Computed values

With r²SCAN+U shifted to the HSE06 gap, we obtain for KCoAsO4 in R-3 an onset of direct absorption at 1 per μm of 4.27 eV, a computed onset above band gap of 0.43 eV, an onset of direct absorption at 10 per μm of 5.66 eV, a direct absorption at 589 nm of 0.00 per μm and an efficiency of an ideal solar cell 0.5 μm thick by direct absorption of 0.0 %. With r²SCAN+rVV10 shifted to the HSE06 gap, we obtain for C17H17BrO3 in P-1 an onset of direct absorption at 1 per μm of 5.01 eV, a computed onset above band gap of 0.43 eV, an onset of direct absorption at 10 per μm of 5.05 eV, a direct absorption at 589 nm of 0.00 per μm and an efficiency of an ideal solar cell 0.5 μm thick by direct absorption of 0.0 %. Calculations on Li3Tl3MgBr8 in R-3m with r²SCAN+rVV10 shifted to the HSE06 gap yield an onset of direct absorption at 1 per μm of 4.01 eV, a computed onset above band gap of 1.35 eV, an onset of direct absorption at 10 per μm of 4.24 eV, a direct absorption at 589 nm of 0.00 per μm and an efficiency of an ideal solar cell 0.5 μm thick by direct absorption of 0.1 %. With r²SCAN shifted to the HSE06 gap, we obtain for potassium zinc phosphate in Pna21 an onset of direct absorption at 1 per μm of 6.87 eV, a computed onset above band gap of 0.83 eV, an onset of direct absorption at 10 per μm of 7.44 eV, a direct absorption at 589 nm of 0.00 per μm and an efficiency of an ideal solar cell 0.5 μm thick by direct absorption of 0.0 %. Calculations on Rb2(HF)(BF4)F in Cm with r²SCAN shifted to the HSE06 gap yield an onset of direct absorption at 1 per μm of 9.19 eV, a computed onset above band gap of 0.24 eV, an onset of direct absorption at 10 per μm of 11.13 eV, a direct absorption at 589 nm of 0.00 per μm and an efficiency of an ideal solar cell 0.5 μm thick by direct absorption of 0.0 %. With r²SCAN+rVV10 shifted to the HSE06 gap, we obtain for Tl5ICl4 in C2/m an onset of direct absorption at 1 per μm of 2.94 eV, a computed onset above band gap of 0.06 eV, an onset of direct absorption at 10 per μm of 3.77 eV, a direct absorption at 589 nm of 0.00 per μm and an efficiency of an ideal solar cell 0.5 μm thick by direct absorption of 5.1 %. With r²SCAN+rVV10 shifted to the HSE06 gap, we obtain for C4H9NO3 in P212121 an onset of direct absorption at 1 per μm of 7.07 eV, a computed onset above band gap of 0.07 eV, an onset of direct absorption at 10 per μm of 7.72 eV, a direct absorption at 589 nm of 0.00 per μm and an efficiency of an ideal solar cell 0.5 μm thick by direct absorption of 0.0 %. With r²SCAN shifted to the HSE06 gap, we obtain for SrCaO2 in I41/amd an onset of direct absorption at 1 per μm of 5.08 eV, a computed onset above band gap of 0.06 eV, an onset of direct absorption at 10 per μm of 5.53 eV, a direct absorption at 589 nm of 0.00 per μm and an efficiency of an ideal solar cell 0.5 μm thick by direct absorption of 0.0 %. With r²SCAN shifted to the HSE06 gap, we obtain for ZrPO4 in Cm an onset of direct absorption at 1 per μm of 4.83 eV, a computed onset above band gap of 0.09 eV, an onset of direct absorption at 10 per μm of 5.22 eV, a direct absorption at 589 nm of 0.00 per μm and an efficiency of an ideal solar cell 0.5 μm thick by direct absorption of 0.0 %. With r²SCAN+U shifted to the HSE06 gap, we obtain for Pb3FeF9·H2O in P-1 an onset of direct absorption at 1 per μm of 4.16 eV, a computed onset above band gap of 0.04 eV, an onset of direct absorption at 10 per μm of 6.25 eV, a direct absorption at 589 nm of 0.00 per μm and an efficiency of an ideal solar cell 0.5 μm thick by direct absorption of 0.0 %. Calculations on C9H16CuN2O7 in P-1 with r²SCAN+rVV10 shifted to the HSE06 gap yield an onset of direct absorption at 1 per μm of 5.32 eV, a computed onset above band gap of 1.06 eV, an onset of direct absorption at 10 per μm of 6.18 eV, a direct absorption at 589 nm of 0.00 per μm and an efficiency of an ideal solar cell 0.5 μm thick by direct absorption of 0.0 %. Calculations on Rb2PbI2F2 in I4/mmm with r²SCAN shifted to the HSE06 gap+SOC yield an onset of direct absorption at 1 per μm of 2.99 eV, a computed onset above band gap of 0.00 eV, an onset of direct absorption at 10 per μm of 3.61 eV, a direct absorption at 589 nm of 0.00 per μm and an efficiency of an ideal solar cell 0.5 μm thick by direct absorption of 4.7 %. Calculations on K3PmDy2O6 in C2/m with r²SCAN shifted to the HSE06 gap (remark: 4f levels left out) yield an onset of direct absorption at 1 per μm of 5.55 eV, a computed onset above band gap of 0.16 eV, an onset of direct absorption at 10 per μm of 5.71 eV, a direct absorption at 589 nm of 0.00 per μm and an efficiency of an ideal solar cell 0.5 μm thick by direct absorption of 0.0 %. With r²SCAN+rVV10 shifted to the HSE06 gap, we obtain for Sr4N2ICl in R-3m an onset of direct absorption at 1 per μm of 2.89 eV, a computed onset above band gap of 0.02 eV, an onset of direct absorption at 10 per μm of 3.63 eV, a direct absorption at 589 nm of 0.00 per μm and an efficiency of an ideal solar cell 0.5 μm thick by direct absorption of 5.8 %. Calculations on KInCr2O8 in R-3 with r²SCAN shifted to the HSE06 gap yield an onset of direct absorption at 1 per μm of 4.11 eV, a computed onset above band gap of 0.05 eV, an onset of direct absorption at 10 per μm of 4.26 eV, a direct absorption at 589 nm of 0.00 per μm and an efficiency of an ideal solar cell 0.5 μm thick by direct absorption of 0.0 %. With r²SCAN shifted to the HSE06 gap, we obtain for GaSnO(BO3) in Pnma an onset of direct absorption at 1 per μm of 4.47 eV, a computed onset above band gap of 0.50 eV, an onset of direct absorption at 10 per μm of 4.50 eV, a direct absorption at 589 nm of 0.00 per μm and an efficiency of an ideal solar cell 0.5 μm thick by direct absorption of 0.0 %. Calculations on Tm(OH)2Cl in Pnma with r²SCAN+rVV10 shifted to the HSE06 gap (remark: 4f levels left out) yield an onset of direct absorption at 1 per μm of 7.00 eV, a computed onset above band gap of 0.69 eV, an onset of direct absorption at 10 per μm of 7.35 eV, a direct absorption at 589 nm of 0.00 per μm and an efficiency of an ideal solar cell 0.5 μm thick by direct absorption of 0.0 %. Calculations on TlCd2InCl8 in C2/m with r²SCAN+rVV10 shifted to the HSE06 gap yield an onset of direct absorption at 1 per μm of 3.92 eV, a computed onset above band gap of 0.33 eV, an onset of direct absorption at 10 per μm of 4.87 eV, a direct absorption at 589 nm of 0.00 per μm and an efficiency of an ideal solar cell 0.5 μm thick by direct absorption of 0.1 %. Calculations on SrEu(CN2)Br2 in Cm with r²SCAN shifted to the HSE06 gap yield an onset of direct absorption at 1 per μm of 3.42 eV, a computed onset above band gap of 0.24 eV, an onset of direct absorption at 10 per μm of 3.52 eV, a direct absorption at 589 nm of 0.00 per μm and an efficiency of an ideal solar cell 0.5 μm thick by direct absorption of 1.6 %. With r²SCAN shifted to the HSE06 gap, we obtain for NaGaSiO4 in P63 an onset of direct absorption at 1 per μm of 6.59 eV, a computed onset above band gap of 0.72 eV, an onset of direct absorption at 10 per μm of 7.06 eV, a direct absorption at 589 nm of 0.00 per μm and an efficiency of an ideal solar cell 0.5 μm thick by direct absorption of 0.0 %. With r²SCAN shifted to the HSE06 gap, we obtain for RbBaPaO4 in I4mm an onset of direct absorption at 1 per μm of 5.51 eV, a computed onset above band gap of 0.30 eV, an onset of direct absorption at 10 per μm of 6.18 eV, a direct absorption at 589 nm of 0.00 per μm and an efficiency of an ideal solar cell 0.5 μm thick by direct absorption of 0.0 %. With r²SCAN shifted to the HSE06 gap, we obtain for K3HoV2O8 in P-3m1 (remark: 4f levels left out) an onset of direct absorption at 1 per μm of 5.10 eV, a computed onset above band gap of 0.12 eV, an onset of direct absorption at 10 per μm of 5.39 eV, a direct absorption at 589 nm of 0.00 per μm and an efficiency of an ideal solar cell 0.5 μm thick by direct absorption of 0.0 %. Calculations on Zn3SnS2F6 in P-3m1 with r²SCAN shifted to the HSE06 gap yield an onset of direct absorption at 1 per μm of 4.74 eV, a computed onset above band gap of 0.20 eV, an onset of direct absorption at 10 per μm of 5.27 eV, a direct absorption at 589 nm of 0.00 per μm and an efficiency of an ideal solar cell 0.5 μm thick by direct absorption of 0.0 %. With r²SCAN shifted to the HSE06 gap, we obtain for Li2Ba6Pb3(P4O13)2(P2O7)2 in P-1 an onset of direct absorption at 1 per μm of 5.88 eV, a computed onset above band gap of 0.39 eV, an onset of direct absorption at 10 per μm of 6.33 eV, a direct absorption at 589 nm of 0.00 per μm and an efficiency of an ideal solar cell 0.5 μm thick by direct absorption of 0.0 %.